Simulation summary

1. tetragonal UThSb2N2 (No. 129): r²SCAN unit cell volume (12 atoms) 269.6 Å³